{"compound": "BaPSb", "space_group": "P2₁/m", "method": "r2SCAN+rVV10", "unscreened Drude plasma energy [eV]": 3.45, "smallest eigenvalue of the unscreened plasma frequency tensor [eV]": 0.68, "position of the lowest plasmon resonance [eV]": 11.98, "plasmonic quality factor −ε_1/ε_2 at 633 nm": 0.33, "total solar absorptance of an opaque surface [%]": 52}
{"compound": "Ga₄SnZn₄", "space_group": "C2/m", "method": "r2SCAN", "plasma energy [eV]": 8.27, "root-mean-square Fermi velocity [×10⁵ m/s]": 12.2, "electrical resistivity times electron MFP [×10⁻¹⁶ Ω m²]": 9.46, "minimum plasma frequency [eV]": 7.08, "maximum plasma energy ħω_p [eV]": 9.34, "electrical resistivity times electron mean free path (ρ·λ) for transport along the best axis [×10⁻¹⁶ Ω m²]": 7.60}
{"compound": "HfNi₂Si₂/GaN(101̄0) interface", "method": "r2SCAN with HSE06 band edges", "remark": "this method failed its lab check", "φ_Bn [eV]": 0.74, "φ_Bp [eV]": 2.41}
{"compound": "Al₃NbZn₂", "space_group": "P4/mmm", "method": "PET-OMAD-S (machine-learned potential)", "VRH shear modulus G [GPa]": 24.16, "Young's modulus E in the Hill approximation [GPa]": 66.88, "elastic stiffness c11 [GPa]": 175.2, "elastic stiffness c12 [GPa]": 68.03, "elastic stiffness c13 [GPa]": 47.66, "elastic stiffness c33 [GPa]": 186.8}
{"compound": "BFe₂Pd₆", "space_group": "Fm3̄m", "method": "r2SCAN", "incompressibility [GPa]": 178}
{"compound": "FeGa₂Rh", "space_group": "I4/mmm", "system": "double counting: fixed, bands: r2scan, kelvin: 600", "method": "r2SCAN+DMFT at 600 K with a fixed double counting", "magnetic-ion character at the poorer band edge in DMFT, set to 0 if gapless or if a wide band determines the gap [%]": 0.00}
{"compound": "Ca3Mg", "space_group": "P63/mmc", "method": "LDA", "atomic volume [Å^3/atom]": 33.0}
{"compound": "F₂Fe₂O₄Sr₃", "space_group": "I4/mmm", "method": "HSE06", "remark": "doubtful: the run may have ended in a false, metastable or unconverged electronic or spin state", "calculated band gap [eV]": 0.00}
{"compound": "Ca₃CrN₈Ta₃", "space_group": "R3̄m", "method": "r2SCAN", "magnetic moment [μ_B/atom]": 0.00}
{"compound": "Mn₂N", "space_group": "C2/m", "method": "r2SCAN", "Mn-3d N(E_F) per eV per Mn atom": 0.32, "N-2p N(E_F) per eV per N atom": 0.10}
{"compound": "Ge₂HfSi₆Ti₃", "space_group": "C2", "system": "Al dopant on a Ge site (AlGe) (10-fold site), 1 in every 6 substituted", "method": "PBEsol", "density of states within about 0.4 eV of the Fermi energy [states/eV per atom]": 0.375}
{"compound": "glassy silicon calcium oxynitride (Si₀.₇₆Ca₀.₂₄O₀.₆₇N₀.₇₂₆)", "method": "r2SCAN+rVV10", "remark": "a learned potential made the glass", "constant-volume specific heat (harmonic approximation, 100 K) [J/g·K]": 0.231, "constant-volume specific heat (harmonic approximation, 150 K) [J/g·K]": 0.381, "constant-volume specific heat (harmonic approximation, 200 K) [J/g·K]": 0.509, "constant-volume specific heat (harmonic approximation, 250 K) [J/g·K]": 0.617, "constant-volume specific heat (harmonic approximation, 300 K) [J/g·K]": 0.706, "constant-volume specific heat (harmonic approximation, 400 K) [J/g·K]": 0.837}